DFT results

tetragonal HfZnN₂ (space group I4̄2d) by r²SCAN → electron polaron coupling constant α 0.766, stabilisation energy of the electron polaron 59 meV, electron effective mass including polaronic renormalisation 0.71 m_0, mean polar LO phonon energy 77 meV
tetragonal SnNa₄Se₄ (space group P4̄2₁c) by r2SCAN+rVV10 and r2SCAN → electron polaron coupling constant α 1.31, stabilisation energy of the electron polaron 33 meV, electron effective mass including polaronic renormalisation 0.36 m_0, valence-band Fröhlich constant 2.46, polaron binding energy for holes 62 meV, m* (hole polaron) 1.6 m_0
TbInO3 (space group P63cm) by r²SCAN → electron polaron coupling constant α 1.50, stabilisation energy of the electron polaron 98 meV, electron effective mass including polaronic renormalisation 0.51 m_0, mean polar LO phonon energy 64 meV
orthorhombic Y₂SiO₄Se (space group Pbcm) by r²SCAN → electron polaron coupling constant α 4.14, stabilisation energy of the electron polaron 195 meV, valence-band Fröhlich constant 4.13, polaron binding energy for holes 200 meV, mean polar LO phonon energy 45 meV
hexagonal NdO₃H₃ by r²SCAN → electron polaron coupling constant α 2.96, stabilisation energy of the electron polaron 179 meV, electron effective mass including polaronic renormalisation 1.1 m_0, valence-band Fröhlich constant 4.44, polaron binding energy for holes 273 meV, mean polar LO phonon energy 58 meV
tetragonal Sn₂ZnBeAs₄ (space group I4̄2m) by r²SCAN → electron polaron coupling constant α 0.085, stabilisation energy of the electron polaron 2.5 meV, electron effective mass including polaronic renormalisation 0.13 m_0, valence-band Fröhlich constant 0.117, polaron binding energy for holes 3.4 meV, m* (hole polaron) 0.29 m_0
In3GaP4 (space group P-43m) by r²SCAN → electron polaron coupling constant α 0.125, stabilisation energy of the electron polaron 5.4 meV, electron effective mass including polaronic renormalisation 0.093 m_0, valence-band Fröhlich constant 0.297, polaron binding energy for holes 13 meV, m* (hole polaron) 0.58 m_0
Mg2GeO4 (space group Pnma) by r²SCAN → electron polaron coupling constant α 1.67, stabilisation energy of the electron polaron 136 meV, electron effective mass including polaronic renormalisation 0.55 m_0, valence-band Fröhlich constant 4.13, polaron binding energy for holes 349 meV, m* (hole polaron) 8.5 m_0
GeO2 (space group Ama2) by r²SCAN → electron polaron coupling constant α 1.92, stabilisation energy of the electron polaron 130 meV, electron effective mass including polaronic renormalisation 0.71 m_0, valence-band Fröhlich constant 7.05, mean polar LO phonon energy 66 meV
metanatrolite (Al₂Na₂Si₃O₁₀) (space group C2) by r²SCAN → electron polaron coupling constant α 3.50, stabilisation energy of the electron polaron 189 meV, electron effective mass including polaronic renormalisation 1.0 m_0, valence-band Fröhlich constant 23.0, mean polar LO phonon energy 51 meV
orthorhombic CuCsO (space group Cmcm) by r2SCAN+rVV10 and r2SCAN → electron polaron coupling constant α 3.38, stabilisation energy of the electron polaron 59 meV, electron effective mass including polaronic renormalisation 1.4 m_0, valence-band Fröhlich constant 4.78, polaron binding energy for holes 90 meV, mean polar LO phonon energy 16 meV
tetragonal SnZnCu₂S₄ (space group I4̄) by r²SCAN → electron polaron coupling constant α 0.155, stabilisation energy of the electron polaron 5.7 meV, electron effective mass including polaronic renormalisation 0.12 m_0, valence-band Fröhlich constant 0.356, polaron binding energy for holes 13 meV, mean polar LO phonon energy 37 meV
antiperovskite Ca₃PN (space group Pnma) by r²SCAN → electron polaron coupling constant α 1.34, stabilisation energy of the electron polaron 63 meV, electron effective mass including polaronic renormalisation 0.68 m_0, valence-band Fröhlich constant 1.51, polaron binding energy for holes 72 meV, m* (hole polaron) 0.93 m_0
tetragonal AlGaAg₂Se₄ (space group I4̄) by r2SCAN+rVV10 and r2SCAN → electron polaron coupling constant α 0.322, stabilisation energy of the electron polaron 9.2 meV, electron effective mass including polaronic renormalisation 0.14 m_0, valence-band Fröhlich constant 0.661, polaron binding energy for holes 19 meV, mean polar LO phonon energy 28 meV
orthorhombic TaBiO₄ (space group Pnna) by r²SCAN → electron polaron coupling constant α 2.56, stabilisation energy of the electron polaron 171 meV, valence-band Fröhlich constant 4.42, polaron binding energy for holes 302 meV
monoclinic BiLaCaSrO₆ (space group Pc) by r²SCAN → electron polaron coupling constant α 2.90, stabilisation energy of the electron polaron 163 meV, electron effective mass including polaronic renormalisation 1.6 m_0, mean polar LO phonon energy 54 meV
monoclinic VInO₄ (space group C2/m) by r²SCAN → electron polaron coupling constant α 4.55, stabilisation energy of the electron polaron 292 meV, electron effective mass including polaronic renormalisation 12 m_0, valence-band Fröhlich constant 4.43, polaron binding energy for holes 286 meV
hexagonal AgCaSb (space group P6₃mc) by r2SCAN+rVV10 and r2SCAN → electron polaron coupling constant α 0.405, stabilisation energy of the electron polaron 8.3 meV, electron effective mass including polaronic renormalisation 0.39 m_0, valence-band Fröhlich constant 0.329, polaron binding energy for holes 6.8 meV, m* (hole polaron) 0.35 m_0
tetragonal ordered Mg₀.₅Hg₀.₅S (space group I4̄2d) by r²SCAN → electron polaron coupling constant α 1.08, stabilisation energy of the electron polaron 29 meV, electron effective mass including polaronic renormalisation 0.26 m_0, valence-band Fröhlich constant 2.26, polaron binding energy for holes 62 meV
In2WO6 (space group P42/mnm) by r²SCAN → electron polaron coupling constant α 1.82, stabilisation energy of the electron polaron 141 meV, electron effective mass including polaronic renormalisation 0.91 m_0, valence-band Fröhlich constant 3.17, polaron binding energy for holes 253 meV, m* (hole polaron) 4.1 m_0
orthorhombic HfO₂ (space group Pbcn) by r²SCAN → electron polaron coupling constant α 2.51, stabilisation energy of the electron polaron 208 meV, electron effective mass including polaronic renormalisation 1.8 m_0, mean polar LO phonon energy 80 meV
triclinic CaAs₂S₄ (space group P1) by r2SCAN+rVV10 and r2SCAN → electron polaron coupling constant α 1.37, stabilisation energy of the electron polaron 36 meV, electron effective mass including polaronic renormalisation 0.44 m_0, mean polar LO phonon energy 26 meV
schaurteite (Ca₃Ge(SO₄)₂(OH)₆·3H₂O) by r²SCAN → electron polaron coupling constant α 2.71, stabilisation energy of the electron polaron 173 meV, electron effective mass including polaronic renormalisation 0.94 m_0, valence-band Fröhlich constant 7.19, mean polar LO phonon energy 62 meV
monoclinic Sn₂Zn₂AsP₃ (space group C2) by r²SCAN → electron polaron coupling constant α 0.080, stabilisation energy of the electron polaron 3.1 meV, electron effective mass including polaronic renormalisation 0.081 m_0, valence-band Fröhlich constant 0.183, polaron binding energy for holes 7.1 meV, mean polar LO phonon energy 39 meV